First-principles data

* amorphous Sn50In29Mg21 oxide: r²SCAN+rVV10 (remark: a learned potential made the glass) dens. 6.160 g/cm³, modulus of elasticity 130.163 GPa, average cation CN 5.671, average bond length 2.095 Å, ΔEf -1.961 eV/atom
* BeO6 (No. 122): r²SCAN crystallographic density Dx 0.99 g/cm³, signed distance to the hull of all other phases (positive above) 477 meV per atom, cohesive energy of the solid 3.34 eV/atom